Crystal  Space group  Theory  Result
HfZr<sub>2</sub>Ag  P4/mmm  LDA  unit-cell volume (Z = 1) 79.89 Å³
BaCo<sub>4</sub>F<sub>12</sub>  C2/m  r2SCAN+U  conventional cell volume 498.8 Å³; number of formula units Z 2
Mn<sub>3</sub>In<sub>3</sub>SnSbO<sub>12</sub>  R3  r2SCAN+U  unit cell volume (hexagonal axes) 760.2 Å³; number of formula units Z 3; volume per atom 12.67 Å³
Re<sub>3</sub>Fe<sub>3</sub>Pt<sub>2</sub>  Amm2  PET-OMat-S (machine-learned potential)  unit-cell volume (Z = 2) 219.6 Å³
ErAgSb2  P4/nmm  r2SCAN+rVV10  unit cell volume (Z = 2) 189.5 Å³
cubic Rb<sub>2</sub>PtI<sub>6</sub>  -  r2SCAN  unit cell volume (36 atoms) 1472 Å³
CeRu4Sb12  Im-3  rev-vdW-DF2  volume of the unit cell 844.1 Å³; number of atoms in the cell 34
Ba8Bi3AsBr4  #166  r2SCAN+rVV10  conventional cell volume (hexagonal axes) 1985 Å³; number of formula units Z 3; volume per atom 41.35 Å³